Simulation summary

AmSe<sub>2</sub>Br<sub>2</sub> in C2/m, no. 12 | r²SCAN+rVV10 | Am spin moment magnitude (with SOC) 5.97 Bohr magnetons | net spin moment μ<sub>S</sub> from a spin-orbit calculation 5.95 μB per formula unit
Cs<sub>2</sub>OsCl<sub>2</sub>F<sub>4</sub> in Fmmm, no. 69 | r²SCAN+rVV10 | Os spin moment magnitude (with SOC) 0.91 Bohr magnetons
Rb<sub>3</sub>Pu<sub>2</sub>TiSe<sub>6</sub> in C2/m, no. 12 | r²SCAN+rVV10 | Pu spin moment magnitude (with SOC) 4.64 Bohr magnetons | Ti spin moment magnitude (with SOC) 0.93 Bohr magnetons | net spin moment μ<sub>S</sub> from a spin-orbit calculation 10.70 μB per formula unit
Mn<sub>2</sub>Sn<sub>3</sub>O<sub>8</sub> in C2/m, no. 12 | r²SCAN+U | Mn spin moment magnitude (with SOC) 4.14 Bohr magnetons
Pb2OsO5 in Immm | r2SCAN | Os spin moment magnitude (with SOC) 0.51 Bohr magnetons
Fe<sub>4</sub>PdPt<sub>3</sub> in Pmmm, no. 47 | r2SCAN | Fe spin moment magnitude (with SOC) 3.28 Bohr magnetons | Pd spin moment magnitude (with SOC) 0.37 Bohr magnetons | Pt spin moment magnitude (with SOC) 0.41 Bohr magnetons | net spin moment μ<sub>S</sub> from a spin-orbit calculation 14.20 μB per formula unit